Q: What does r2SCAN give for CoY4Se2S (P2/m, monoclinic)?
A: The unit cell volume (Z = 1) is 186.2 Å³.

Task: estimate the HSE06 result for AlGeO3 (P-31m).
Answer: unit cell volume (10 atoms) 116.4 Å³

Task: estimate the r2SCAN result for HfTiNiW3 (R3m).
Answer: unit cell volume (hexagonal axes) 297.1 Å³, number of formula units Z 3 and volume per atom 16.51 Å³

Q: What does r2SCAN give for Cu4Pd8Sr (I4/mmm, tetragonal)?
A: The unit cell volume is 396.5 Å³ and the number of formula units Z is 2.

Task: estimate the PBE result for rock-salt VN (Fm-3m, cubic).
Answer: unit cell volume (8 atoms) 70.44 Å³

Q: What does rev-vdW-DF2 give for PtSnZrS6 (P3m1, trigonal)?
A: The unit-cell volume (Z = 1) is 191.7 Å³ and the volume per atom is 21.30 Å³.

Q: What does PBE give for Co4Ir (C2/m, monoclinic)?
A: The volume of the conventional unit cell (10 atoms) is 117.4 Å³.

Task: estimate the r2SCAN result for ZnSb2O4 (P42/mbc).
Answer: unit cell volume (28 atoms) 435.7 Å³

Q: What does r2SCAN give for CaLiN (P21/c, monoclinic)?
A: The volume of the unit cell (48 atoms) is 672.0 Å³.

Task: estimate the r2SCAN result for Zn3Cs2SiP4 (C222, orthorhombic).
Answer: unit cell volume 478.0 Å³, number of formula units Z 2 and volume per atom 23.90 Å³

Q: What does HSE06 give for PbTa3 (P4/mmm, tetragonal)?
A: The volume of the conventional unit cell is 76.58 Å³, the number of atoms in the cell is 4 and the volume per atom is 19.14 Å³.

Q: What does r2SCAN give for In6Ir4Ba (I-42m, tetragonal)?
A: The unit cell volume (Z = 2) is 494.8 Å³.